Q: What does r2SCAN+rVV10 give for La6NiSb2 in P-62m?
A: The net spin moment with SOC is 0.93 μB per formula unit.